r2SCAN with HSE06 band edges predicts that WC/AlAs(110) (remark: this method failed a lab check: a barrier's change between two contacts on one III–V crystal; this method failed a lab check: a barrier's change between two nitrides or other such compounds on Si or Ge) has an n-type Schottky barrier height of 0.81 eV and a p-type Schottky barrier height of 1.18 eV.
r2SCAN meta-GGA gives LaSeF in P-6m2, hexagonal a peak center of the strongest Raman line of 129 cm-1, a Raman peak area percent (strongest line) of 97, a scattering efficiency per unit path length and solid angle of the strongest Raman peak of 400 ×10⁻⁹ per cm per sr, a Raman scattering efficiency integrated over the whole spectrum of 410 ×10⁻⁹ per cm per sr and a ⟨ε_∞⟩ of 5.81.
r2SCAN meta-GGA predicts that Sc2InSn in P4/mmm, tetragonal has a total magnetic moment per atom of 0.0 μB per atom.
HSE06 hybrid DFT predicts that Pb2FeTaO6 in I4mm, tetragonal has an E_form of -1.9 eV per atom.
r2SCAN meta-GGA predicts that Ti3CTe3 in P21/m has a DOS at the Fermi level (SOC included) of 0.37 per eV per atom.
r2SCAN meta-GGA predicts that Pd6Pt2Sb in Immm, orthorhombic has a volume per atom of 16 Å³/atom.
r2SCAN meta-GGA gives Ca5Ga2 in Ibam a principal component of the electric field gradient at the gallium site of -0.49 ×10²¹ V/m², an EFG asymmetry (Ga) of 0.51, an absolute value of eQV_zz/h at the gallium nucleus of 2.02 MHz and a Ga NQR frequency ν_NQR (highest line) of 1.05 MHz.
r2SCAN+rVV10 gives Fr2Pt3S4 in Fmmm a mean Fr Bader volume of 39.2 Å³, a mean Pt Bader volume of 21.0 Å³ and a mean S Bader volume of 25.6 Å³.